Computed values

Li5NBr2 (Immm, orthorhombic) / PBEsol / unit cell volume (16 atoms): 269.2 Å³